DFT results

PET-OMat, quasi-harmonic to first order, at constant pressure, on a structure that the potential relaxed and DFT didn't gives orthorhombic MnCrO4 (manganese chromate) (Cmmm) a constant-pressure heat capacity at 300 K from a machine-learning potential of 114.0 J/(mol K).
r²SCAN+rVV10, quasi-harmonic to first order, at constant pressure gives tetragonal La4Gd2Pb2C (I4/mmm) a heat capacity at constant pressure at 300 K (r2SCAN) of 223.2 J/(mol K).
PBEsol, quasi-harmonic to first order, at constant pressure gives tetragonal LiRhGe (P4/nmm) a molar heat capacity Cp at 300 K using the PBEsol functional of 69.6 J/(mol K).
self-consistent phonons (a learned potential corrected by r²SCAN, on DFT's structure as the potential relaxed it when warm) predicts that trigonal Cs4Li3F7 (P321) (temperature: 300) has a S_vib (300 K, SCPH, r2SCAN-corrected MLIP) of 479 J/(mol K), a minimum T with no imaginary phonon modes (SCPH + r²SCAN-corrected MLIP) of 0.0 K and a degree of anharmonicity σ at 300 K from SCPH with a machine-learned potential corrected to r2SCAN, neglecting zero-point vibrations of 0.35.